Crystal  Space group  Theory  Calculated least direct gap [eV]
orthorhombic K2Na(O2)2  Ibam  HSE06  0.33